First-principles data

Crystal	Space group	Theory	Result
LaCo₃Ni₂In	P6₃/mmc, hexagonal	DFT-PBE	unit cell volume (Z = 4) 425.9 Å³; volume per atom 15.21 Å³
C₁₀H₈Br₂N₂Pb	C2/c, monoclinic	r2SCAN+rVV10	volume of the unit cell 1217 Å³; number of atoms in the cell 92
SiWO4	Cmmm	PET-MAD-S 1.6 (machine-learned potential)	conventional cell volume (Z = 2) 111.6 Å³
Li₄AgAu₃S₄	C2/m, monoclinic	DFT-HSE06	unit cell volume (Z = 2) 465.2 Å³
Co₃Cu₃Sb₂	P4mm, tetragonal	PET-OMat-S (machine-learned potential)	conventional cell volume (8 atoms) 109.1 Å³; volume per atom 13.64 Å³
MnFe₂O₄	Cmcm, orthorhombic	r2SCAN+U	unit cell volume (28 atoms) 282.5 Å³
Ge₃SiO₈	R3̄, rhombohedral	MACE-MPA-0 (machine-learned potential)	unit cell volume (hexagonal axes, 36 atoms) 311.2 Å³
B2 HfRu	Pm-3m	AM05	volume of the conventional unit cell (Z = 1) 32.84 Å³; volume per atom 16.42 Å³